First-principles data

[r²SCAN] bismuth copper oxytelluride [P4/nmm, tetragonal]: longitudinal wave speed cL = 3.44 km/s, transverse sound velocity = 1.58 km/s, Debye sound velocity vD = 1.78 km/s, Debye temperature (ΘD) = 196 K, κ_min = 0.51 W/(m K)
[r2SCAN with spin–orbit coupling] SiSe [Cmc21] (remark: The undoped crystal's own electrons and holes change the coefficient by 10 μV/K or more up to 10¹⁸ per cm³ at 600 K and up to 10¹⁹ at 900 K, and the second set's often at heavier doping and lower temperature too. Those values, of which some even have their sign reversed, hang on the gap, and on giving electrons and holes the same relaxation time. r2SCAN usually makes a gap too narrow. HSE06 gives these bands a gap of 1.01 eV): Seebeck coefficient S (undoped, DOS scattering, 300 K) = -864 μV K⁻¹, Seebeck coefficient S (undoped, DOS scattering, 600 K) = -406 μV K⁻¹, Seebeck coefficient S (undoped, DOS scattering, 900 K) = -266 μV K⁻¹